Task: estimate the PBEsol+DMFT result for Ni4K2Te3Se [Amm2, No. 38].
Answer: Sommerfeld coefficient γ 33.02 mJ/(mol K²)

Q: What does PBEsol+DMFT give for In3AuNi2 [Cmmm, No. 65]?
A: The Sommerfeld coefficient γ is 8.424 mJ/(mol K²).

Q: What does PBEsol+DMFT give for AuPd3 [I4/mmm] (on the lattice of AuCu3)?
A: The Sommerfeld coefficient γ is 12.184 mJ/(mol K²).

Q: What does PBEsol+DMFT give for GaCoMnMo [F-43m, No. 216]?
A: The Sommerfeld coefficient γ is 23.636 mJ/(mol K²).

Task: estimate the PBEsol+DMFT result for ZnNb [P21/m, No. 11] (on the lattice of MoZn).
Answer: Sommerfeld coefficient γ 2.954 mJ/(mol K²)

Q: What does PBEsol+DMFT give for PdSiP2 [Ima2] (on the lattice of NiSiP2)?
A: The Sommerfeld coefficient γ is 2.096 mJ/(mol K²).

Task: estimate the PBEsol+DMFT result for the (001) surface of Co2Pt [I41/amd] (11.0 Å film).
Answer: Sommerfeld coefficient γ 69.69 mJ/(mol K²)

Task: estimate the PBEsol+DMFT result for TiCoCu [I4mm] (at 2.5 GPa).
Answer: Sommerfeld coefficient γ 12.612 mJ/(mol K²)

Q: What does PBEsol+DMFT give for Co3Pt2PdNi2 [Pmmm] (-1.2% uniaxial strain along [001])?
A: The Sommerfeld coefficient γ is 208.32 mJ/(mol K²).

Q: What does PBEsol+DMFT give for HfTi4MoSi4 [P4/m] (-2.4% uniaxial strain along [110])?
A: The Sommerfeld coefficient γ is 13.04 mJ/(mol K²).

Task: estimate the PBEsol+DMFT result for the (001) face of CuV4Te8 [F-43m, No. 216] (5.4 Å film).
Answer: Sommerfeld coefficient γ 165.8 mJ/(mol K²)

Q: What does PBEsol+DMFT give for InNb2B2 [Cmmm, No. 65]?
A: The Sommerfeld coefficient γ is 8.715 mJ/(mol K²).

Q: What does PBEsol+DMFT give for LaNi2PC [Cmcm]?
A: The Sommerfeld coefficient γ is 12.160 mJ/(mol K²).

Task: estimate the PBEsol+DMFT result for TiZr5O6 [P-6, No. 174].
Answer: Sommerfeld coefficient γ 1.08 mJ/(mol K²)

Q: What does PBEsol+DMFT give for NbGeO4 [Cmmm] (+2% biaxial strain in the (001) plane)?
A: The Sommerfeld coefficient γ is 4.746 mJ/(mol K²).

Task: estimate the PBEsol+DMFT result for Al6Nb [C2/m, No. 12] (+1.6% uniaxial strain along [001], other dimensions held).
Answer: Sommerfeld coefficient γ 8.246 mJ/(mol K²)

Q: What does PBEsol+DMFT give for Co2YGe2 [I4/mmm, No. 139]?
A: The Sommerfeld coefficient γ is 9.415 mJ/(mol K²).

Task: estimate the PBEsol+DMFT result for BiZrTi [P4/nmm, No. 129].
Answer: Sommerfeld coefficient γ 17.460 mJ/(mol K²)

Q: What does PBEsol+DMFT give for VPt7 [Fm-3m]?
A: The Sommerfeld coefficient γ is 48.320 mJ/(mol K²).

Task: estimate the PBEsol+DMFT result for Pt3PdIr4 [I4/mmm, No. 139] (on the lattice of Co4PdPt3).
Answer: Sommerfeld coefficient γ 20.432 mJ/(mol K²)

As measured, MnSi (P213) has a Sommerfeld coefficient of 36.4 mJ/(mol K²) (heat capacity).
Task: estimate the PBEsol+DMFT result for B20 MnSi.
Answer: Sommerfeld coefficient γ 11.148 mJ/(mol K²)

Q: What does PBEsol+DMFT give for CoIrZr [Imma, No. 74]?
A: The Sommerfeld coefficient γ is 11.343 mJ/(mol K²).

Q: What does PBEsol+DMFT give for MoVTi2Se8 [Pmm2, No. 25]?
A: The Sommerfeld coefficient γ is 10.42 mJ/(mol K²).

Q: What does PBEsol+DMFT give for Zr2Nb [P6/mmm, No. 191]?
A: The Sommerfeld coefficient γ is 10.377 mJ/(mol K²).